Calculated properties

Q: What does DFT-r2SCAN give for Ca11Re4O24 in I41?
A: The net magnetic moment μ is 0.05 μB per atom.

Q: What does r²SCAN+rVV10 give for Cu2MgSiSe3S in Pmn21?
A: The net magnetic moment μ is 0.00 μB per atom.

Task: estimate the DFT-r2SCAN result for monoclinic CrO$_{64}$Si$_{31}$ in C2, #5 (remark: the magnetic order is undecided).
Answer: net magnetic moment μ 0.02 μB per atom

Q: What does DFT (LDA) give for tetragonal Cu$_{2}$FePd in P4mm, #99 (-2% uniaxial strain along [100])?
A: The net magnetic moment μ is 0.73 μB per atom.